Calculated properties

Ru$_{2}$Y$_{2}$B$_{2}$C (C2/m)
functional: DFT (r2SCAN)
principal EFG component V$_{zz}$ at the B site: -1.24 ×10²¹ V/m²
(V$_{xx}$ − V$_{yy}$)/V$_{zz}$ at the B site: 0.55
B quadrupolar coupling constant C$_{Q}$ (absolute value): 1.22 MHz
max. NQR freq. (B): 0.638 MHz
principal EFG component V$_{zz}$ at the C site: -2.11 ×10²¹ V/m²
(V$_{xx}$ − V$_{yy}$)/V$_{zz}$ at the C site: 0.68

bismuth iridium fluoride BiIrF$_{8}$ (P2$_{1}$/m)
functional: r2SCAN+rVV10
principal EFG component V$_{zz}$ at the Bi site: 32.5 ×10²¹ V/m²
Bi quadrupolar coupling constant C$_{Q}$ (absolute value): 332 MHz
max. NQR freq. (Bi): 55.3 MHz

strontium indium silicide Sr$_{3}$In$_{2}$Si$_{2}$ (Immm)
functional: DFT (r2SCAN)
principal EFG component V$_{zz}$ at the In site: 3.82 ×10²¹ V/m²
(V$_{xx}$ − V$_{yy}$)/V$_{zz}$ at the In site: 0.25
In quadrupolar coupling constant C$_{Q}$ (absolute value): 71.2 MHz
max. NQR freq. (In): 11.8 MHz
principal EFG component V$_{zz}$ at the Si site: -1.59 ×10²¹ V/m²
(V$_{xx}$ − V$_{yy}$)/V$_{zz}$ at the Si site: 0.35

Ag5Au6Bi (Immm)
functional: DFT (r2SCAN)
principal EFG component V$_{zz}$ at the Bi site: 15.7 ×10²¹ V/m²
(V$_{xx}$ − V$_{yy}$)/V$_{zz}$ at the Bi site: 0.80
Bi quadrupolar coupling constant C$_{Q}$ (absolute value): 160 MHz
max. NQR freq. (Bi): 25.2 MHz